With HSE06 + spin-orbit coupling, we obtain for electrons in BaGaBO₃F₂ in P6₃/m, no. 176 a Seebeck coefficient at 900 K and a carrier concentration of 1e+18 cm⁻³ of -543 μV/K, a Seebeck coefficient at 900 K and a carrier concentration of 1e+19 cm⁻³ of -347 μV/K and a Seebeck coefficient at 900 K and a carrier concentration of 1e+20 cm⁻³ of -165 μV/K.
With r²SCAN + spin-orbit coupling, we obtain for electrons in Ta₂BiO₆F in Imma, no. 74 a Seebeck coefficient at 900 K and a carrier concentration of 1e+18 cm⁻³ of -682 μV/K, a Seebeck coefficient at 900 K and a carrier concentration of 1e+19 cm⁻³ of -484 μV/K, a Seebeck coefficient at 900 K and a carrier concentration of 1e+20 cm⁻³ of -294 μV/K and a Seebeck coefficient at 900 K and a carrier concentration of 1e+21 cm⁻³ of -140 μV/K.
With HSE06 + spin-orbit coupling, we obtain for holes in GeSe in R-3m a Seebeck coefficient at 900 K and a carrier concentration of 1e+18 cm⁻³ of -89 μV/K, a Seebeck coefficient at 900 K and a carrier concentration of 1e+19 cm⁻³ of -56 μV/K and a Seebeck coefficient at 900 K and a carrier concentration of 1e+20 cm⁻³ of 122 μV/K.
Calculations on holes in Mg₃SnC₄O₁₂ in R32, no. 155 with r²SCAN + spin-orbit coupling (remark: The holes are so heavy that they may hop rather than move in bands, which the calculation assumes) yield a Seebeck coefficient at 900 K and a carrier concentration of 1e+18 cm⁻³ of 817 μV/K, a Seebeck coefficient at 900 K and a carrier concentration of 1e+19 cm⁻³ of 618 μV/K, a Seebeck coefficient at 900 K and a carrier concentration of 1e+20 cm⁻³ of 419 μV/K and a Seebeck coefficient at 900 K and a carrier concentration of 1e+21 cm⁻³ of 217 μV/K.
Calculations on holes in SrZrO3 in Pnma with r²SCAN + spin-orbit coupling yield a Seebeck coefficient at 900 K and a carrier concentration of 1e+18 cm⁻³ of 903 μV/K, a Seebeck coefficient at 900 K and a carrier concentration of 1e+19 cm⁻³ of 705 μV/K, a Seebeck coefficient at 900 K and a carrier concentration of 1e+20 cm⁻³ of 507 μV/K and a Seebeck coefficient at 900 K and a carrier concentration of 1e+21 cm⁻³ of 309 μV/K.
With HSE06 + spin-orbit coupling, we obtain for holes in La₂O₄ in C2/m, no. 12 a Seebeck coefficient at 900 K and a carrier concentration of 1e+18 cm⁻³ of 836 μV/K, a Seebeck coefficient at 900 K and a carrier concentration of 1e+19 cm⁻³ of 638 μV/K, a Seebeck coefficient at 900 K and a carrier concentration of 1e+20 cm⁻³ of 440 μV/K and a Seebeck coefficient at 900 K and a carrier concentration of 1e+21 cm⁻³ of 246 μV/K.
With HSE06 + spin-orbit coupling, we obtain for electrons in B20 AlPt in P2₁3, no. 198 a Seebeck coefficient at 900 K and a carrier concentration of 1e+18 cm⁻³ of 38 μV/K, a Seebeck coefficient at 900 K and a carrier concentration of 1e+19 cm⁻³ of 38 μV/K, a Seebeck coefficient at 900 K and a carrier concentration of 1e+20 cm⁻³ of 36 μV/K and a Seebeck coefficient at 900 K and a carrier concentration of 1e+21 cm⁻³ of 6 μV/K.
With HSE06 + spin-orbit coupling, we obtain for holes in PdBaTe in I4₁md, no. 109 a Seebeck coefficient at 900 K and a carrier concentration of 1e+18 cm⁻³ of 583 μV/K, a Seebeck coefficient at 900 K and a carrier concentration of 1e+19 cm⁻³ of 490 μV/K, a Seebeck coefficient at 900 K and a carrier concentration of 1e+20 cm⁻³ of 297 μV/K and a Seebeck coefficient at 900 K and a carrier concentration of 1e+21 cm⁻³ of 121 μV/K.